DFT results

compound  space group  case  theory  longest Ni bond length in the first coordination shell [Å]  εzz (z normal to the (010) plane) [%]
NiAl3  Pmmm  -1.6% biaxial strain in the (010) plane  DFT (r2SCAN)  2.721  1.346